Simulation summary

calcium nickel phosphide Ca$_3$NiP$_4$ (Immm, orthorhombic) | r2SCAN | states at the Fermi level 0.23 per eV per atom
Zn$_9$B$_2$N$_8$ (P2$_1$3, cubic), (111)-oriented surface | r2SCAN (remark: may be polar) | surface energy 1.04 J/m2